Calculated properties

[r2SCAN] ScMg2Bi (space group P4/mmm): absorption cross section per particle volume (C_abs/V) for a small sphere immersed in water, 400 to 700 nm = 17 μm²/μm³, absorption cross section per particle volume (C_abs/V) for a small sphere immersed in water, 700 to 1350 nm = 7.3 μm²/μm³
[r2SCAN] Pd7Bi3 (space group C2/m): absorption cross section per particle volume (C_abs/V) for a small sphere immersed in water, 400 to 700 nm = 15 μm²/μm³, absorption cross section per particle volume (C_abs/V) for a small sphere immersed in water, 700 to 1350 nm = 4.4 μm²/μm³
[r2SCAN] CaCu5In7 (space group Imm2): absorption cross section per particle volume (C_abs/V) for a small sphere immersed in water, 400 to 700 nm = 10 μm²/μm³, absorption cross section per particle volume (C_abs/V) for a small sphere immersed in water, 700 to 1350 nm = 2.7 μm²/μm³
[r2SCAN] ScIrZn (space group P-62m): absorption cross section per particle volume (C_abs/V) for a small sphere immersed in water, 400 to 700 nm = 14 μm²/μm³, absorption cross section per particle volume (C_abs/V) for a small sphere immersed in water, 700 to 1350 nm = 4.3 μm²/μm³
[r2SCAN] Sr3Cu2Sn4 (space group C2/m): absorption cross section per particle volume (C_abs/V) for a small sphere immersed in water, 400 to 700 nm = 15 μm²/μm³, absorption cross section per particle volume (C_abs/V) for a small sphere immersed in water, 700 to 1350 nm = 6.9 μm²/μm³
[r2SCAN] Sc2Cu2Sb (space group P4/mbm): absorption cross section per particle volume (C_abs/V) for a small sphere immersed in water, 400 to 700 nm = 16 μm²/μm³, absorption cross section per particle volume (C_abs/V) for a small sphere immersed in water, 700 to 1350 nm = 4.5 μm²/μm³
[r2SCAN] Cu2FeAl (space group P4/mmm): absorption cross section per particle volume (C_abs/V) for a small sphere immersed in water, 400 to 700 nm = 16 μm²/μm³, absorption cross section per particle volume (C_abs/V) for a small sphere immersed in water, 700 to 1350 nm = 3.8 μm²/μm³
[r2SCAN] Rh3Pt4 (space group Immm): absorption cross section per particle volume (C_abs/V) for a small sphere immersed in water, 400 to 700 nm = 8.6 μm²/μm³, absorption cross section per particle volume (C_abs/V) for a small sphere immersed in water, 700 to 1350 nm = 1.7 μm²/μm³